DFT results

| crystal | space group | method | remark | FrAg₃S₂–FrAu₃S₂ mixing energy (P3̄m1 endmembers as reference) [meV/atom] |
|---|---|---|---|---|
| Fr2Ag3Au3S4 | P-1 | r²SCAN | doubtful: the cell and its end members may not have kept one structure | -11.74 |